Computed values

1. Hf<sub>4</sub>ZrS<sub>5</sub>Se<sub>5</sub> (Cm), 2D sheet, 1 layer: r2SCAN+D3(BJ) cleaving energy 0.34 J/m^2
2. gold difluoride (AuF<sub>2</sub>) (Cmce), 2D sheet, 1 layer: r2SCAN+D4 cleaving energy 0.52 J/m^2
3. InGaSSe<sub>2</sub> (R3m), 2D sheet, 2 layers: r2SCAN+D3(BJ) cleaving energy 0.41 J/m^2
4. V<sub>3</sub>S<sub>2</sub> (I4/mmm), 2D sheet, 1 layer: r2SCAN+rVV10 cleaving energy 0.52 J/m^2
5. HfZrS2Se2 (P21/m), sheet, 2 layers: r2SCAN+D3(BJ) cleaving energy 0.34 J/m^2
6. WO2Cl2 (Cc), sheet, 3 layers: rVV10 cleaving energy 0.23 J/m^2
7. ZrS<sub>2</sub>Br<sub>2</sub> (P-1), 2D sheet, 4 layers: r2SCAN+D3(BJ)-ATM cleaving energy 0.19 J/m^2
8. SiTe (Cmc21), sheet, 2 layers: rVV10 cleaving energy 0.42 J/m^2
9. BiSF (P3m1), sheet, 3 layers: rev-vdW-DF2 cleaving energy 0.48 J/m^2
10. Nb<sub>2</sub>Se (P4/nmm), 2D sheet, 3 layers: r2SCAN+D3(BJ) cleaving energy 0.71 J/m^2
11. InGa3TeSe3 (Cm), sheet, 2 layers: MACE-MPA-0+D3(BJ) (machine-learned potential) cleaving energy 0.35 J/m^2
12. In<sub>2</sub>TeS (R3m), 2D sheet, 1 layer: r2SCAN+D3(BJ) cleaving energy 0.27 J/m^2